At the Stillinger-Weber (force field) level, Cd3SeTe2 (space group P31m) shows a cell volume of 381.2 Å³ and a number of atoms in the cell of 12.
At the DFT (PBEsol) level, VCu3 (space group Pm-3m) shows a cell volume (Z = 1) of 49.22 Å³.
According to DFT (PBEsol), CrFeRh2 (space group Pmmm) (remark: doubtful) has a cell volume of 50.35 Å³ and a number of atoms in the cell of 4.
At the HSEsol level, ScRh3 (space group Pm-3m) shows a cell volume of 57.00 Å³ and a number of formula units Z of 1.
At the DFT (PBEsol) level, Hg6S5Se (space group P31m) (remark: doubtful: two programs disagree under PBEsol) shows a cell volume (Z = 1) of 311.0 Å³.
According to DFT (PBE), CoAg3 (space group P-6m2) has a cell volume of 64.88 Å³ and a number of formula units Z of 1.
According to r2SCAN+U, VWO4 (space group P21/c) has a cell volume (12 atoms) of 131.3 Å³.
At the r2SCAN meta-GGA level, Cu2BeAl (space group Fm-3m) shows a cell volume (16 atoms) of 181.0 Å³.
According to DFT (PBEsol), TiVCSi (space group R3m) has a cell volume (hexagonal axes, 12 atoms) of 143.7 Å³.
According to BEEF-vdW, Sr2Ca2Sb2Te (space group I4/mmm) has a cell volume (Z = 2) of 560.4 Å³ and a volume per atom of 40.03 Å³.
At the DFT (PBEsol) level, TaTi2C2 (space group P6_3/mmc) shows a cell volume of 124.8 Å³ and a number of atoms in the cell of 10.
At the r2SCAN meta-GGA level, Y3Mg2Ag3 (space group Immm) shows a cell volume of 378.7 Å³ and a number of atoms in the cell of 16.